CrSiS3 (R-3) | GGA-PBE | unit cell volume (hexagonal axes): 660.3 Å³ | number of formula units Z: 6 | volume per atom: 22.01 Å³
KSrCaNClF (#156) | r²SCAN | unit cell volume (6 atoms): 121.6 Å³ | volume per atom: 20.26 Å³
Pb₂ZnO₂Br₂ (#12) | DFT-LDA | unit cell volume (14 atoms): 281.8 Å³
HfMnSn2 (Cmmm) | r²SCAN | unit cell volume: 972.5 Å³ | number of formula units Z: 12
HfMnGe (#189) | r²SCAN | unit cell volume: 148.9 Å³ | number of formula units Z: 3
CdZnSeTe (Pmm2) | PBE+D3(BJ) | unit cell volume: 114.3 Å³ | number of formula units Z: 1
HfTi₂Mo₃N₆ (#156) | DFT-LDA | unit cell volume: 118.2 Å³ | number of formula units Z: 1
HgZn3Te4 (P-43m) | GGA-PBEsol | unit cell volume: 235.5 Å³ | number of atoms in the cell: 8
Sr₂PdCuAs₂ (#187) | BLYP | unit cell volume: 148.7 Å³ | number of atoms in the cell: 6 | volume per atom: 24.78 Å³
KCuTe (#194) | r2SCAN+rVV10 | unit cell volume (6 atoms): 167.6 Å³
wurtzite InAs (P63mc) | PET-OMAD-S (machine-learned potential) | unit cell volume: 113.1 Å³ | number of atoms in the cell: 4
Hg2PoSe (Cmmm) | r2SCAN+rVV10 | unit cell volume (Z = 4): 561.1 Å³
B₂NP (#160) | PET-OMat-S (machine-learned potential) | unit cell volume (hexagonal axes): 210.1 Å³ | number of formula units Z: 6
LiGaAsCl (#24) | GGA-PBE | unit cell volume (Z = 4): 377.7 Å³
U₂Cu₄P₅ (#139) | GGA-PBEsol | unit cell volume: 330.3 Å³ | number of formula units Z: 2 | volume per atom: 15.01 Å³
MoAl (#51) | vdW-DF3-opt1 | unit cell volume: 60.72 Å³ | number of formula units Z: 2